Compound; Space group; System; Method; Remark; Result
ZnHOF; R3m; started as Cm; LDA; doubtful: it includes the strain energy of another functional's geometry; relative total energy (R3m phase taken as zero) 0.01 meV/atom
Gd3AlO6; P-1, triclinic; -; HSE06, on the structure from r2SCAN; -; ion-clamped dielectric constant from the HSE06 hybrid functional 3.86
Sr2GeO4; P21/c, monoclinic; O-site vacancy, crystallographic site 4e, x/a = 0.33, y/b = 0.75, z/c = 0.31; DD-RSH-CAM; further charges may be stable; 300 K emission peak width (FWHM) for capture of a VBM hole by the 0 charge state 0.69 eV
Fe2AlSi; P4/mmm; -; r2SCAN; -; formation energy per atom -0.2 eV/atom
Cs2Ag2TiTe4; C222, orthorhombic; -; r2SCAN+rVV10; -; "number of 5s electrons per tellurium atom in filled states 1.8; mean energy of the filled tellurium 5s states measured from the valence band edge -10.78 eV; number of 5p electrons per tellurium atom in filled states 4.8; mean energy of the filled tellurium 5p states measured from the valence band edge -2.06 eV"
GeTiO4; Cc, monoclinic; -; HSE06; -; computed direct band gap 6.131 eV
Ba2LaRhO6; Fm-3m; -; r2SCAN; -; "CIE L* 44; CIELAB a* 29; b* coordinate in CIELAB colour space 6; chroma in the CIE L*a*b* colour space 30"
B4P2NSb; P-4m2, tetragonal; -; rev-vdW-DF2; without LO-TO splitting; maximum zone-center phonon frequency (no LO-TO splitting) 818 cm-1
CsCl-type YbAg; -; -; r2SCAN; -; "Fermi-level DOS projected onto Yb 5d orbitals (per eV per Yb atom) 0.78; Fermi-level DOS projected onto Yb 4f orbitals (per eV per Yb atom) 0.90; Fermi-level DOS projected onto Ag 4d orbitals (per eV per Ag atom) 0.044"
SrNi4O8; R-3m, rhombohedral; -; r2SCAN+rVV10; -; maximum atom-resolved spin moment 1.685 Bohr magnetons
CuMn(PO4)2; P21/m; (011) surface, ending in O over Cu and O; r2SCAN; -; specific surface energy 0.7 J/m^2
Ba2LaV3O11; P21/c; -; r2SCAN shifted to the HSE06 gap; -; "n∞ 1.96; clamped-ion dielectric permittivity ε(∞) 3.83; refractive index n (λ = 589 nm) 2.00; long-wavelength refractive-index anisotropy 0.060; refractive-index anisotropy at 589 nm 0.065; constringence 30"
Cs5TlI6; C2/m, monoclinic; -; r2SCAN+rVV10; -; "distance to the convex hull 47 meV/atom; E_coh 2.82 eV/atom; mass density 4.20 g/cc; ΔEf with SOC -1.551 eV/atom"
Sr3Mn2TiO9; P-3m1, trigonal; -; r2SCAN+U and HSE06; -; "clamped-ion dielectric permittivity ε(∞) 6.13; ε_ion 47.6; refractive index 2.48; double refraction 0.001; normal-incidence reflectance below the band gap 0.180; electronic polarizability volume 25.5 Å³ per formula unit"
Cu2ZnSnTe3Se(110) surface; Cm, monoclinic; terminated by a half-occupied layer of Zn, with Te beneath; r2SCAN+rVV10; -; "average surface formation energy 0.56 J/m^2; average tensile surface stress (τ11 + τ22)/2 0.0 N/m"
Zn4P6N12S; I-43m, cubic; substitutional Al impurity at the Zn site; r2SCAN with HSE06 band edges; -; 300 K emission peak width (FWHM) for capture of a VBM hole by the 0 charge state 0.71 eV